First-principles data

[r²SCAN] monoclinic KHfS₂F (P2₁/m), self-localized hole: E_trap = 0.26 eV, trap level above the valence band edge = 1.15 eV, lattice deformation energy = 0.89 eV, migration barrier = 0.08 eV
[r2SCAN+SOC] trigonal CaMg₂OsH₈ (P3̄m1): SOC-induced valence-band spin splitting = 0.00 meV, coefficient α of the SOC-induced valence-band spin splitting = 0.00 eV Å, conduction band spin-splitting energy = 0.00 meV, coefficient α of the linear-in-k spin splitting in the conduction band = 0.00 eV Å
[r2SCAN+rVV10] orthorhombic Cs₂CaI₃Br (Immm): b-axis hole effective mass = 2.5 m_0, effective mass of holes in the c direction = 2.7 m_0, hole effective mass along the a axis = 12 m_0
[r2SCAN with independent particles and HSE06's gap, at long wavelengths] monoclinic Mg₂ZnTe₃ (Cc), gap: own, wavelength: 589, thickness: 500: long-wavelength refractive index (IPA) = 2.41, Δn(ω→0) in the IPA = 0.006
[r²SCAN] trigonal Ta₉Ir₂Cu(101̄2) slab (P3̄c1): work function φ = 4.0 eV
[r2SCAN+U+rVV10] trigonal PbHgMnCl₆ (P3̄1c): V_zz(Cl) = -9.60 ×10²¹ V/m², asymmetry parameter of the electric field gradient at Cl = 0.47, Cl quadrupolar coupling constant C_Q (absolute value) = 19.0 MHz, position of the highest-frequency peak in the chlorine NQR spectrum = 9.83 MHz
[r2SCAN+rVV10] orthorhombic Ba₂MnS₃ (Cmcm): energy above hull (E_hull) = 92 meV/atom, cohesive energy of the solid = 4.81 eV/atom, theoretical density = 4.04 g cm⁻³
[r²SCAN] CsF5 (P63/mmc): mean Cs Bader volume = 34.6 Å3, mean F Bader volume = 15.8 Å3
[r²SCAN] orthorhombic Nb₂Fe (Imma): bulk modulus K = 165 GPa
[r2SCAN+rVV10] a-Zr₀.₅Ti₀.₃Pb₀.₂O₁.₈ (remark: a learned potential made the glass; this method failed its lab check; its conductivities tend to be low): diffuson thermal conductivity (Allen-Feldman) at 300 K = 0.818 W/(m·K), thermal diffusivity α at 300 K = 0.347 mm²/s
[r2SCAN+rVV10] 4H-tin(IV) selenide (P6₃mc): pressure coefficient of the highest-frequency mode = 1.8 cm-1/GPa, Grueneisen coefficient of the highest-lying vibrational mode = 0.17, minimum mode Grüneisen parameter for frequencies at or above 50 cm-1 = 0.13, incompressibility = 25 GPa
[HSE06] trigonal Ag₂LaAs₂ (P3̄m1): N(E) within ~0.2 eV of E_F = 0.481 states/eV per atom, polycrystalline shear modulus in the Voigt-Reuss-Hill approximation = 25.13 GPa, aggregate Young's modulus Y (VRH) = 67.56 GPa, elastic stiffness coefficient c11 = 116.1 GPa, elastic stiffness coefficient c12 = 48.70 GPa, elastic stiffness coefficient c13 = 53.75 GPa
[r²SCAN] MgSiB2 (P42/mmc), neutral Si vacancy, Si-rich: formation energy = 2.2 eV
[r²SCAN] Ba2Pt4ZnIn3 (P-4m2): first-neighbor distance r(Pt–In) = 2.69 Å, first-neighbor distance r(Pt–Zn) = 2.69 Å, first-neighbor distance r(Ba–Pt) = 3.50 Å
[r2SCAN+U] fresnoite-type Tl₂V₃O₈: lowest optic-mode frequency ω_opt,min = 14 cm-1
[r2SCAN+U+rVV10] LiMo2O4 (Imma): total magnetic moment per atom = 0.0 μ_B/atom
[r²SCAN] tetragonal TaPd₁₂In₃ (P4/mmm): In 5p orbital occupancy per atom = 1.9, centroid of the occupied In 5p PDOS (E_F = 0) = -3.63 eV
[r2SCAN+U] triclinic V₂O₃F₃ (P1): formation energy per atom = -2.7 eV/atom
[r2SCAN+rVV10] Ca8AuAs5 (I-4): energy above hull (E_hull) = 0.0 meV/atom, cohesive energy of the solid = 3.95 eV/atom, theoretical density = 4.19 g cm⁻³, formation energy per atom including spin-orbit coupling = -1.313 eV/atom
[r²SCAN] monoclinic Ca₃Zn₂P₄ (C2/m): interband contribution to ε_2 at 3 eV = 10, interband contribution to ε_2 at 5 eV = 12
[r2SCAN+rVV10] Ba2SiP4 (Pnma): energy above hull (E_hull) = 11 meV/atom, cohesive energy of the solid = 4.31 eV/atom, theoretical density = 3.90 g cm⁻³
[r²SCAN] tetragonal LuCo₂Ge₂(001) slab (I4/mmm), terminated by Lu over Ge: work function φ = 2.9 eV
[OFR2] YAgAl (P-6m2) (remark: doubtful: it includes the strain energy of another functional's geometry): formation energy per atom = -0.4 eV/atom
[r²SCAN] rhombohedral HoSc₂Mn₉ (R3̄m): volume = 17 Å3/atom